Within DFT (r2SCAN), Ba2MgIn3Sn4 (P-4m2) is found to have a volume-specific absorption cross-section σ_abs/V of a small sphere in H₂O (400–700 nm) of 12 μm²/μm³ and a volume-specific absorption cross-section σ_abs/V of a small sphere in H₂O (700–1350 nm) of 5.3 μm²/μm³. HgSn₂Bi₂ (P4/mbm) was studied in r²SCAN+rVV10, where its volume-specific absorption cross-section σ_abs/V of a small sphere in H₂O (400–700 nm) equals 7.8 μm²/μm³ and its volume-specific absorption cross-section σ_abs/V of a small sphere in H₂O (700–1350 nm) equals 2.8 μm²/μm³. LaCuAgZn₃ (P-6m2) was studied in DFT (r2SCAN), where its volume-specific absorption cross-section σ_abs/V of a small sphere in H₂O (400–700 nm) equals 25 μm²/μm³ and its volume-specific absorption cross-section σ_abs/V of a small sphere in H₂O (700–1350 nm) equals 4.8 μm²/μm³. Within DFT (r2SCAN), HfRhZn₁₁ (C2/m) is found to have a volume-specific absorption cross-section σ_abs/V of a small sphere in H₂O (400–700 nm) of 14 μm²/μm³ and a volume-specific absorption cross-section σ_abs/V of a small sphere in H₂O (700–1350 nm) of 4.5 μm²/μm³. Pd₇Au₅ (C2/m) was studied in DFT (r2SCAN), where its volume-specific absorption cross-section σ_abs/V of a small sphere in H₂O (400–700 nm) equals 19 μm²/μm³ and its volume-specific absorption cross-section σ_abs/V of a small sphere in H₂O (700–1350 nm) equals 4.6 μm²/μm³. CaThRh₄ (F-43m) was studied in DFT (r2SCAN), where its volume-specific absorption cross-section σ_abs/V of a small sphere in H₂O (400–700 nm) equals 15 μm²/μm³ and its volume-specific absorption cross-section σ_abs/V of a small sphere in H₂O (700–1350 nm) equals 3.3 μm²/μm³. Within DFT (r2SCAN), Y₂ScZrP₄ (P2/m) is found to have a volume-specific absorption cross-section σ_abs/V of a small sphere in H₂O (400–700 nm) of 12 μm²/μm³ and a volume-specific absorption cross-section σ_abs/V of a small sphere in H₂O (700–1350 nm) of 8.9 μm²/μm³. Within DFT (r2SCAN), BaCa₆Mg (R-3m) is found to have a volume-specific absorption cross-section σ_abs/V of a small sphere in H₂O (400–700 nm) of 68 μm²/μm³ and a volume-specific absorption cross-section σ_abs/V of a small sphere in H₂O (700–1350 nm) of 5.6 μm²/μm³. Within r²SCAN+rVV10, Y₃ScTe₄ (Cmmm) is found to have a volume-specific absorption cross-section σ_abs/V of a small sphere in H₂O (400–700 nm) of 27 μm²/μm³ and a volume-specific absorption cross-section σ_abs/V of a small sphere in H₂O (700–1350 nm) of 16 μm²/μm³. Within DFT (r2SCAN), Ir₃Ge₄ (C2/m) is found to have a volume-specific absorption cross-section σ_abs/V of a small sphere in H₂O (400–700 nm) of 11 μm²/μm³ and a volume-specific absorption cross-section σ_abs/V of a small sphere in H₂O (700–1350 nm) of 7.1 μm²/μm³. Within DFT (r2SCAN), Hf₃TaAl₂C₂ (P3m1) is found to have a volume-specific absorption cross-section σ_abs/V of a small sphere in H₂O (400–700 nm) of 14 μm²/μm³ and a volume-specific absorption cross-section σ_abs/V of a small sphere in H₂O (700–1350 nm) of 6.3 μm²/μm³. Yb₃Rh₃Ga₈ (Immm) was studied in DFT (r2SCAN), where its volume-specific absorption cross-section σ_abs/V of a small sphere in H₂O (400–700 nm) equals 17 μm²/μm³ and its volume-specific absorption cross-section σ_abs/V of a small sphere in H₂O (700–1350 nm) equals 5.5 μm²/μm³.